Calculated properties

Task: estimate the r²SCAN result for Lu4FeCo3C4 in P-4m2, tetragonal.
Answer: maximum magnetic moment on an individual atom 1.87 μB, volume magnetization μ_0M 0.00 T, magnitude of the spin polarization at the Fermi level 0.00 % and FM stabilisation energy against the most favourable competing order -74 meV per magnetic atom

Q: What does r2SCAN+U give for K4Fe12O19(OH)2 in C2/m, monoclinic?
A: The density is 3.96 g cm⁻³ and the formation energy ΔE_cp relative to the most competing phases is 42 meV per atom.

Q: What does r2SCAN+U give for the Mg2Co3O8 (010) surface in P-1, triclinic (outermost layer O, subsurface O and Mg)?
A: The average surface energy is 1.25 J/m2, the E_SS − E_V (filled surface states) is 0.41 eV and the directionally averaged mean tensile surface stress f is 0.9 N/m.

Task: estimate the HSE06 + spin-orbit coupling result for holes in the valence band of Ag3SeO3F3 in R3, rhombohedral.
Answer: (PF/τ)_max (300 K) 16 ×10¹⁰ W/(m K² s), (PF/τ)_max (600 K) 17 ×10¹⁰ W/(m K² s) and (PF/τ)_max (900 K) 15 ×10¹⁰ W/(m K² s)

Task: estimate the r²SCAN result for La2CuAg3Sn4 in P-4m2, tetragonal.
Answer: minimum silver–tin bond distance d_min 2.66 Å, minimum copper–tin bond distance d_min 2.70 Å and minimum lanthanum–tin bond distance d_min 3.47 Å

Q: What does HSE give for a randomly substituted solid solution of Lu1.5La0.5O3 in Ia-3, cubic?
A: The bandgap calculated with spin–orbit coupling (SOC) is 4.92 eV.

Q: What does HSE06 + spin-orbit coupling give for holes in TlHCO2 in Pnna?
A: The absolute Seebeck coefficient S(T = 600 K) at doping level N = 1e+18 cm⁻³ is 661 uV/K, the absolute Seebeck coefficient S(T = 600 K) at doping level N = 1e+19 cm⁻³ is 463 uV/K, the absolute Seebeck coefficient S(T = 600 K) at doping level N = 1e+20 cm⁻³ is 267 uV/K and the absolute Seebeck coefficient S(T = 600 K) at doping level N = 1e+21 cm⁻³ is 92 uV/K.

Q: What does HISS give for the PbSnSe2 (11-20) surface in R-3m, rhombohedral (8.5-Å-thick slab)?
A: The surface IP is 4.85 eV.